Crystal & Symmetry & System & Functional & Remark & Result \\
\hline
Bi2SnTe5 & R-3m, rhombohedral & - & r2SCAN+rVV10 & - & volume 34 Å³ per atom \\
Ac2S6TiV & P21/c, monoclinic & - & DFT-r2SCAN & - & sizes of spin moments (with spin-orbit coupling, V) 2.16 μB \\
CrP2O8 & C2/c & - & DFT-r2SCAN & - & hole mass (along b) 0.92 m_e; hole mass (along a) 2.1 m_e \\
stannite-type Cu2GeTe4Zn & - & - & DFT (LDA) & doubtful: it includes the strain energy of another functional's geometry & energy of formation -0.1 eV per atom \\
Mn4V3W & Pmmm, orthorhombic & - & DFT-r2SCAN & - & magnetisation 0.21 T; spin polarisation at Fermi level 21 % \\
CaFe2AmO6 & P21 & - & DFT-HSE06 & - & theoretical least direct gap 2.25 eV \\
CaCrO4 & Cmcm, orthorhombic & n-type conduction & r2SCAN + spin-orbit coupling & - & Seebeck coefficient at 900 K (doping 1e+18 per cm³) -873 μV/K; Seebeck coefficient at 900 K (doping 1e+19 per cm³) -675 μV/K; Seebeck coefficient at 900 K (doping 1e+20 per cm³) -476 μV/K; Seebeck coefficient at 900 K (doping 1e+21 per cm³) -278 μV/K \\
O12SnV4 & C2, monoclinic & - & DFT-r2SCAN & - & isochoric specific heat at 298 K 0.587 J/(g K) \\